- YSc2Au [Cmcm]: DFT (r2SCAN) plasma frequency 2.27 eV, rms Fermi velocity 2.40 ×10⁵ m/s, resistivity times mean free path 25.9 ×10⁻¹⁶ Ω m², lowest plasma frequency 1.00 eV, highest plasma frequency 3.38 eV, resistivity times mean free path along best axis 12.7 ×10⁻¹⁶ Ω m²
- MoFeNiRh [I-4m2]: DFT (r2SCAN) plasma frequency 4.48 eV, rms Fermi velocity 4.14 ×10⁵ m/s, resistivity times mean free path 11.3 ×10⁻¹⁶ Ω m², lowest plasma frequency 4.07 eV, highest plasma frequency 4.67 eV, resistivity times mean free path along best axis 10.6 ×10⁻¹⁶ Ω m²